We ran HSE06 on H5K3O14P4(110) (C2/c, monoclinic) (H (out of KHPO2) termination above half a plane of O, HPO, K, O, O, O, half a plane of O, HPO, KPO2 (out of KHPO2) and O, from the bulk band edges) and found that its surface electron affinity (EA) is 0.33 eV.

We ran HSE06 on Ag3NaO2(011) (Ibam, orthorhombic) (half a plane of Na termination above O, from the bulk band edges) and found that its surface electron affinity (EA) is 2.65 eV.

We ran PBEsol+D3(BJ) on a 2D form of H2S2Sr (two layers, parallel, H over S) and found that its electron affinity (EA) is 1.43 eV.

When ordered InGaS2.5Se0.5(100) (C2, monoclinic) (4.6 Å film) is calculated with PBEsol, the surface electron affinity (EA) is 5.22 eV.

When a 2D form of GeI2La2 (P-3m1, trigonal) (3 layers) is calculated with HSE06+D3(BJ), the surface electron affinity (EA) is 4.48 eV.

When AlLa3S7V(11-20) (P6_3, hexagonal) (La termination above LaS2, from the bulk band edges) is calculated with HSE06, the surface electron affinity (EA) is 1.28 eV.

When AsLaTe(102) (Pnma, orthorhombic) (half a plane of As termination above As, from the bulk band edges) is calculated with HSE06, the surface electron affinity (EA) is 4.73 eV.

We ran SOGGA on the (110) surface of InSnI3 (C2/m) (12.9 Å film) and found that its surface electron affinity (EA) is 3.68 eV.

We ran r2SCAN on CsH2KPd(110) (I4mm, tetragonal) (6.0 Å film) and found that its surface electron affinity (EA) is 1.14 eV.

We ran HSE06 on the (0001) surface of W2SeS3 (P-6m2) (ending in Se over W, from the bulk band edges) and found that its surface electron affinity (EA) is 3.94 eV.

When Ba3Ga2O8Zr(10-10) (P-3m1, trigonal) (BaGaO2 termination above 2 O, from the bulk band edges) is calculated with r2SCAN, the surface electron affinity (EA) is 0.32 eV.

We ran r2SCAN+D3(BJ) on a 2D form of Se4Te2Zr3 (C2/m, monoclinic) (2 layers) and found that its surface electron affinity (EA) is 5.09 eV.